Simulation summary

We ran r2SCAN+rVV10 on O5Sn3 (P21/c) and found that its volume of the conventional unit cell (32 atoms) is 434.2 Å³.

We ran GGA-PBE on PdRuSi4 (P4/mmm) and found that its volume of the conventional unit cell (6 atoms) is 94.28 Å³.

When Cs2Cu2HfSe4 (C2) is calculated with HSE, the volume of the conventional unit cell (36 atoms) is 1102 Å³.

When Bi2Ir3Sn2 (P-3m1) is calculated with r²SCAN, the volume of the conventional unit cell (7 atoms) is 157.4 Å³.